1. sulvanite-type Cu3VTe4 (P-43m), interstitial Te, in the growth that favours it most: r2SCAN+rVV10 with HSE06 band edges (remark: further charges may be stable) formation energy with Fermi level in mid gap 2.79 eV
2. SrZrF6 (strontium hexafluorozirconate) (Cmme, orthorhombic), Al at the Zr position (Al_Zr), in the growth limit that most favours this defect: r2SCAN with HSE06 band edges (remark: further charges may be stable) formation energy with Fermi level in mid gap 0.42 eV
3. tetragonal silver gallium disulfide, S self-interstitial (S_i), in the growth limit that most favours this defect: r2SCAN with HSE06 band edges formation energy with Fermi level in mid gap 1.57 eV
4. PtTeSe4 (C2/m, monoclinic), Sb at the Te position (Sb_Te), in the growth limit that most favours this defect: r2SCAN+rVV10 with HSE06 band edges (remark: further charges may be stable) formation energy with Fermi level in mid gap 0.04 eV
5. Na2BeSiO4 (P2_1/c, monoclinic), Be on the Si site (Be_Si), in the growth limit that most favours this defect: r2SCAN with HSE06 band edges (remark: further charges may be stable) formation energy with Fermi level in mid gap 1.84 eV
6. orthorhombic barium metagermanate, Tm at the Ba position (Tm_Ba), in the growth limit that most favours this defect: r2SCAN with HSE06 band edges formation energy with Fermi level in mid gap 0.61 eV
7. Ag3SbSe4 (Pmn2_1, orthorhombic), Ag vacancy (V_Ag), Wyckoff position 4b at (0.2, 0.28, 0.37), most favourable chemical potential limit for the defect: r2SCAN+rVV10 with HSE06 band edges formation energy with Fermi level in mid gap 0.44 eV
8. HgCd2Se2S (Cmc21), Li on Cd's site, in the growth that favours it most: r2SCAN+rVV10 with HSE06 band edges formation energy with Fermi level in mid gap 0.47 eV
9. SrTiSiO5 (C2/c), N on O's site, site 8f at 0.19 0.43 0.9, in the growth that favours it most: r2SCAN with HSE06 band edges (remark: further charges may be stable) formation energy with Fermi level in mid gap 2.33 eV
10. Bi2ZnZrO6 (R3), F on O's site, site 9b at 0.1 0.73 0.28, in the growth that favours it most: r2SCAN with HSE06 band edges (remark: further charges may be stable) formation energy with Fermi level in mid gap 0.01 eV
11. KPO3 (potassium metaphosphate) (P2_1/c, monoclinic), Ba at the K position (Ba_K), Wyckoff 4e, fractional coordinates (0.31, 0.74, 0.9), defect formation energy minimized over allowed chemical potentials: r2SCAN with HSE06 band edges formation energy with Fermi level in mid gap 0.13 eV
12. BaSc2Te4 (barium scandium telluride) (Pnma, orthorhombic), Sc self-interstitial (Sc_i), in the growth limit that most favours this defect: r2SCAN+rVV10 with HSE06 band edges (remark: further charges may be stable) formation energy with Fermi level in mid gap 1.16 eV
13. SrMg2S3 (P-3m1), La on Sr's site, in the growth that favours it most: r2SCAN with HSE06 band edges (remark: further charges may be stable) formation energy with Fermi level in mid gap -0.58 eV
14. Mg2AsN3 (Cmc2_1, orthorhombic), Si at the As position (Si_As), in equilibrium with the host's decomposition products: r2SCAN with HSE06 band edges (remark: further charges may be stable) formation energy with Fermi level in mid gap 0.48 eV
15. SiSe2 (silicon(IV) selenide) (P2_1/c, monoclinic), B at the Si position (B_Si), Wyckoff 4e, fractional coordinates (0.36, 0.2, 0.36), defect formation energy minimized over allowed chemical potentials: r2SCAN+rVV10 with HSE06 band edges formation energy with Fermi level in mid gap 0.33 eV
16. Mg2Si2AsP3 (C2, monoclinic), Pm at the Mg position (Pm_Mg), in the growth limit that most favours this defect: r2SCAN with HSE06 band edges formation energy with Fermi level in mid gap 1.76 eV
17. Lu3B5O12 (Pmna, orthorhombic), O self-interstitial (O_i), in the growth limit that most favours this defect: r2SCAN with HSE06 band edges formation energy with Fermi level in mid gap 3.31 eV
18. MgSi2B12 (Pnma, orthorhombic), Si vacancy (V_Si), 4c site (0.08, 0.25, 0.87), most favorable growth conditions for this defect: r2SCAN with HSE06 band edges formation energy with Fermi level in mid gap 3.78 eV
19. C9H6CrO3 (benchrotrene) (P2_1/m, monoclinic), O vacancy (V_O), 4f site at (0.43, 0.06, 0.28), in equilibrium with the decomposition phases: r2SCAN+rVV10 with HSE06 band edges formation energy with Fermi level in mid gap 3.12 eV
20. Ga2TeSe4 (I4/m, tetragonal), I at the Se position (I_Se), in the growth limit that most favours this defect: r2SCAN+rVV10 with HSE06 band edges (remark: further charges may be stable) formation energy with Fermi level in mid gap 1.87 eV
21. SiAs4Se8 (F-43m), P on Si's site, in the growth that favours it most: r2SCAN+rVV10 with HSE06 band edges formation energy with Fermi level in mid gap -0.02 eV
22. HoMoB4 (holmium molybdenum boride) (Pbam, orthorhombic), Mo vacancy (V_Mo), in the growth limit that most favours this defect: r2SCAN with HSE06 band edges (remark: further charges may be stable) formation energy with Fermi level in mid gap 3.49 eV
23. Y2Hf2O5Se2 (I4/mmm), Pm on Y's site, in the growth that favours it most: r2SCAN with HSE06 band edges formation energy with Fermi level in mid gap -0.03 eV
24. Tm4O4(BO3)Cl (P2_1/c, monoclinic), O on the Cl site (O_Cl), in the growth limit that most favours this defect: r2SCAN with HSE06 band edges formation energy with Fermi level in mid gap 0.54 eV